{"compound": "intermetallic Sc3Mg2Zr", "space_group": "P4/mmm", "method": "r2SCAN", "shear elastic modulus [GPa]": 33.4, "Young's modulus E [GPa]": 83.6, "Poisson's ratio (μ)": 0.25, "crystallographic density Dx [g/cc]": 3.21, "hydrostatic bulk modulus [GPa]": 56.6, "Ranganathan–Ostoja-Starzewski anisotropy index": 2.6}
{"compound": "titanium iridium sulfide (Ti3IrS8)", "space_group": "R-3m", "method": "r²SCAN+rVV10", "shear elastic modulus [GPa]": 19.1, "Young's modulus E [GPa]": 49.2, "Poisson's ratio (μ)": 0.29, "crystallographic density Dx [g/cc]": 4.24, "hydrostatic bulk modulus [GPa]": 32.8, "Ranganathan–Ostoja-Starzewski anisotropy index": 6.6}
{"compound": "C4Mg6O7Si4", "space_group": "P-3m1", "method": "PBEsol", "shear elastic modulus [GPa]": 138, "Young's modulus E [GPa]": 329}
{"compound": "intermetallic Sc3TaPt12", "space_group": "P4/mmm", "method": "r2SCAN", "shear elastic modulus [GPa]": 104, "Young's modulus E [GPa]": 272, "Poisson's ratio (μ)": 0.30, "crystallographic density Dx [g/cc]": 17.5, "hydrostatic bulk modulus [GPa]": 232, "Ranganathan–Ostoja-Starzewski anisotropy index": 0.33}
{"compound": "V3O5F3", "space_group": "Cc", "method": "r²SCAN+U", "shear elastic modulus [GPa]": 36.0, "Young's modulus E [GPa]": 89.2, "Poisson's ratio (μ)": 0.24, "crystallographic density Dx [g/cc]": 3.85, "hydrostatic bulk modulus [GPa]": 55.1, "Ranganathan–Ostoja-Starzewski anisotropy index": 1.3}
{"compound": "potassium copper oxide (K5CuO4)", "space_group": "P-1", "method": "r²SCAN+U", "shear elastic modulus [GPa]": 12, "Young's modulus E [GPa]": 30}
{"compound": "intermetallic ZrAgInAl", "space_group": "Pmmm", "method": "r2SCAN", "shear elastic modulus [GPa]": 56.7, "Young's modulus E [GPa]": 144, "Poisson's ratio (μ)": 0.27, "crystallographic density Dx [g/cc]": 7.36, "hydrostatic bulk modulus [GPa]": 105, "Ranganathan–Ostoja-Starzewski anisotropy index": 0.21}
{"compound": "Sr2HfVO6", "space_group": "C2/m", "method": "r²SCAN+U", "shear elastic modulus [GPa]": 93.3, "Young's modulus E [GPa]": 237, "Poisson's ratio (μ)": 0.27, "crystallographic density Dx [g/cc]": 6.61, "hydrostatic bulk modulus [GPa]": 173, "Ranganathan–Ostoja-Starzewski anisotropy index": 0.24}
{"compound": "cubic MnO3Sr", "method": "r2SCAN", "shear elastic modulus [GPa]": 127, "Young's modulus E [GPa]": 313}
{"compound": "Bi2MnTe4", "space_group": "R-3m", "method": "r²SCAN+rVV10", "shear elastic modulus [GPa]": 18.9, "Young's modulus E [GPa]": 47.5, "Poisson's ratio (μ)": 0.26, "crystallographic density Dx [g/cc]": 7.30, "hydrostatic bulk modulus [GPa]": 30.9, "Ranganathan–Ostoja-Starzewski anisotropy index": 0.83}
{"compound": "nickel niobium sulfide (NiNb3S6)", "space_group": "P6_322", "method": "r2SCAN", "shear elastic modulus [GPa]": 64, "Young's modulus E [GPa]": 155}
{"compound": "FePd6Ag", "space_group": "P4/mmm", "method": "r2SCAN", "shear elastic modulus [GPa]": 52.7, "Young's modulus E [GPa]": 143, "Poisson's ratio (μ)": 0.36, "crystallographic density Dx [g/cc]": 11.2, "hydrostatic bulk modulus [GPa]": 170, "Ranganathan–Ostoja-Starzewski anisotropy index": 1.4}
{"compound": "LaI2F", "space_group": "P63/mmc", "method": "r²SCAN+rVV10", "shear elastic modulus [GPa]": 14.0, "Young's modulus E [GPa]": 35.6, "Poisson's ratio (μ)": 0.28, "crystallographic density Dx [g/cc]": 5.49, "hydrostatic bulk modulus [GPa]": 21.8, "Ranganathan–Ostoja-Starzewski anisotropy index": 2.7}
{"compound": "S5SbSc6", "space_group": "C2/m", "method": "r2SCAN", "shear elastic modulus [GPa]": 55, "Young's modulus E [GPa]": 139}
{"compound": "Fe2SbSe3", "space_group": "Pm", "method": "r2SCAN", "shear elastic modulus [GPa]": 36.4, "Young's modulus E [GPa]": 88.3, "Poisson's ratio (μ)": 0.21, "crystallographic density Dx [g/cc]": 6.42, "hydrostatic bulk modulus [GPa]": 49.5, "Ranganathan–Ostoja-Starzewski anisotropy index": 0.50}
{"compound": "intermetallic La2PdZn7", "space_group": "P-4m2", "method": "r2SCAN", "shear elastic modulus [GPa]": 19.4, "Young's modulus E [GPa]": 53.8, "Poisson's ratio (μ)": 0.39, "crystallographic density Dx [g/cc]": 7.23, "hydrostatic bulk modulus [GPa]": 79.5, "Ranganathan–Ostoja-Starzewski anisotropy index": 0.71}
{"compound": "BLiSi", "space_group": "F-43m", "method": "r2SCAN", "shear elastic modulus [GPa]": 143, "Young's modulus E [GPa]": 308}
{"compound": "KLiS", "space_group": "P4/nmm", "method": "r2SCAN", "shear elastic modulus [GPa]": 19, "Young's modulus E [GPa]": 47}
{"compound": "ScZr2Sb2", "space_group": "P4/mbm", "method": "r2SCAN", "shear elastic modulus [GPa]": 60.3, "Young's modulus E [GPa]": 151, "Poisson's ratio (μ)": 0.25, "crystallographic density Dx [g/cc]": 6.80, "hydrostatic bulk modulus [GPa]": 100, "Ranganathan–Ostoja-Starzewski anisotropy index": 0.31}
{"compound": "Nb2MoO8", "space_group": "P1", "method": "r2SCAN", "shear elastic modulus [GPa]": 55.6, "Young's modulus E [GPa]": 147, "Poisson's ratio (μ)": 0.33, "crystallographic density Dx [g/cc]": 4.39, "hydrostatic bulk modulus [GPa]": 134, "Ranganathan–Ostoja-Starzewski anisotropy index": 0.71}
{"compound": "yttrium aluminum silicide (YAlSi2)", "space_group": "P-3m1", "method": "r2SCAN", "shear elastic modulus [GPa]": 41.1, "Young's modulus E [GPa]": 106, "Poisson's ratio (μ)": 0.29, "crystallographic density Dx [g/cc]": 3.63, "hydrostatic bulk modulus [GPa]": 84.0, "Ranganathan–Ostoja-Starzewski anisotropy index": 0.62}
{"compound": "Ba3NbOP3", "space_group": "Pnma", "method": "r²SCAN+rVV10", "shear elastic modulus [GPa]": 18.1, "Young's modulus E [GPa]": 47.9, "Poisson's ratio (μ)": 0.32, "crystallographic density Dx [g/cc]": 4.24, "hydrostatic bulk modulus [GPa]": 45.0, "Ranganathan–Ostoja-Starzewski anisotropy index": 1.1}
{"compound": "calcium silver germanide (CaAgGe)", "space_group": "Pnma", "method": "r2SCAN", "shear elastic modulus [GPa]": 36.3, "Young's modulus E [GPa]": 91.4, "Poisson's ratio (μ)": 0.26, "crystallographic density Dx [g/cc]": 5.70, "hydrostatic bulk modulus [GPa]": 61.4, "Ranganathan–Ostoja-Starzewski anisotropy index": 0.29}
{"compound": "hafnium rhodium palladium boride (Hf2Rh4Pd2B)", "space_group": "I4/mmm", "method": "r2SCAN", "shear elastic modulus [GPa]": 91.2, "Young's modulus E [GPa]": 241, "Poisson's ratio (μ)": 0.32, "crystallographic density Dx [g/cc]": 12.7, "hydrostatic bulk modulus [GPa]": 228, "Ranganathan–Ostoja-Starzewski anisotropy index": 0.16}
{"compound": "indium sulfide (InS)", "space_group": "C2/m", "method": "r²SCAN+rVV10", "shear elastic modulus [GPa]": 20.4, "Young's modulus E [GPa]": 51.4, "Poisson's ratio (μ)": 0.26, "crystallographic density Dx [g/cc]": 5.20, "hydrostatic bulk modulus [GPa]": 21.9, "Ranganathan–Ostoja-Starzewski anisotropy index": 5.1, "measured": "InS (orthorhombic, Pnnm): density = 5.2 g/cm³ (298 K)"}
{"compound": "chalcopyrite GeP2Zn", "method": "r2SCAN", "shear elastic modulus [GPa]": 55, "Young's modulus E [GPa]": 136}
{"compound": "GeSb2Se4", "space_group": "R3m", "method": "r²SCAN+rVV10", "shear elastic modulus [GPa]": 23, "Young's modulus E [GPa]": 57}
{"compound": "Sr4Zn2AlSi5", "space_group": "P-6m2", "method": "r2SCAN", "shear elastic modulus [GPa]": 37.7, "Young's modulus E [GPa]": 92.0, "Poisson's ratio (μ)": 0.22, "crystallographic density Dx [g/cc]": 3.74, "hydrostatic bulk modulus [GPa]": 53.4, "Ranganathan–Ostoja-Starzewski anisotropy index": 0.14}
{"compound": "ScPt2Cu", "space_group": "P4/mmm", "method": "r2SCAN", "shear elastic modulus [GPa]": 77.8, "Young's modulus E [GPa]": 205, "Poisson's ratio (μ)": 0.32, "crystallographic density Dx [g/cc]": 13.7, "hydrostatic bulk modulus [GPa]": 186, "Ranganathan–Ostoja-Starzewski anisotropy index": 0.30}
{"compound": "Cu3GeSc3Si2", "space_group": "P-62m", "method": "r2SCAN", "shear elastic modulus [GPa]": 79.1, "Young's modulus E [GPa]": 194, "Poisson's ratio (μ)": 0.22, "crystallographic density Dx [g/cc]": 5.34, "hydrostatic bulk modulus [GPa]": 116, "Ranganathan–Ostoja-Starzewski anisotropy index": 0.18}
{"compound": "S3Se2Sn6Te", "space_group": "C2/m", "method": "r²SCAN+rVV10", "shear elastic modulus [GPa]": 20.5, "Young's modulus E [GPa]": 52.3, "Poisson's ratio (μ)": 0.28, "crystallographic density Dx [g/cc]": 5.66, "hydrostatic bulk modulus [GPa]": 37.8, "Ranganathan–Ostoja-Starzewski anisotropy index": 2.4}
{"compound": "breyite (CaSiO3)", "space_group": "P-1", "method": "r2SCAN", "shear elastic modulus [GPa]": 43.0, "Young's modulus E [GPa]": 110, "Poisson's ratio (μ)": 0.28, "crystallographic density Dx [g/cc]": 3.08, "hydrostatic bulk modulus [GPa]": 79.8, "Ranganathan–Ostoja-Starzewski anisotropy index": 1.1, "measured": "density = 2.84 g/cm³ (wollastonite, triclinic); CaSiO3 (perovskite, Pm-3m): bulk modulus = 232 GPa (X-ray diffraction compression)"}